Computed values

compound, case, theory, binding energy of the two layers [J/m²]
ZnSnO₃, "sheet, 180°-twisted bilayer with O directly above non-interfacial O", MACE-MPA-0+D3(BJ) (machine-learned potential), 0.380
PbZnSeTe, "sheet, two monolayers in the same orientation, selenium above zinc", rVV10, 0.320
Po₂Bi₂S, "sheet, parallel bilayer, Po-on-Po stacking", r²SCAN+D3(BJ), 0.228
GaSe, "sheet, parallel bilayer, Se-on-Se stacking", rev-vdW-DF2, 0.153
Mg₂Ga₂S₅, "sheet, bilayer, 180° twist, S on top of S", r²SCAN+D3(BJ), 0.171
SrH₂S₂, "sheet, two monolayers in the same orientation, hydrogen above sulfur", PET-OMAD-S+D3(BJ) (machine-learned potential), 0.378